Computed values

HfTiAuIn (space group P4mm); r2SCAN; unit cell volume (4 atoms) 76.56 Å³
Au3InBi (space group P2/m); PBEsol; unit cell volume (Z = 2) 223.1 Å³
Ba5Ga6 (space group Cmmm); r2SCAN; cell volume (Z = 2) 745.4 Å³
Rb4SeS (space group P4/mmm); r²SCAN+rVV10; conventional cell volume 241.2 Å³; number of formula units Z 1
Y2Re2CSi2 (space group C2/m); PBEsol; unit-cell volume 234.2 Å³; number of formula units Z 2
MgTaO3 (space group Pbca); r2SCAN; volume of the unit cell (Z = 16) 879.2 Å³
TiF2Cl2 (space group Cmmm); PBE+D3(BJ); unit cell volume (Z = 2) 230.5 Å³
ZnGa5Al (space group P4/mmm); r2SCAN; conventional cell volume 123.4 Å³; number of formula units Z 1
Cu3In5As2Se6 (space group I-43m); r²SCAN+rVV10; conventional cell volume 1610 Å³; number of atoms in the cell 64
Cu2ZnO4 (space group I41/amd); r2SCAN; cell volume (Z = 4) 305.6 Å³
RuNbO4 (space group P21/c); SevenNet-0 (machine-learned potential); cell volume 127.2 Å³; number of formula units Z 2
Mg4SeTe3 (space group I-42m); PBEsol; volume of the conventional unit cell 502.4 Å³; number of formula units Z 2; volume per atom 31.40 Å³